{"formula": "Cu3Zn2Ga3S8", "sg": "P-4", "xc": "DFT (r2SCAN)", "remark": "the crystal is unstable", "energy release (−ΔE) on reactive uptake of O2 [eV per molecule]": 4.08}
{"formula": "Zr4CN3", "sg": "R-3m", "case": "species: O2", "xc": "DFT (r2SCAN)", "energy release (−ΔE) on reactive uptake of O2 [eV per molecule]": 9.03, "gravimetric O2 uptake in the first step [%]": 7.6}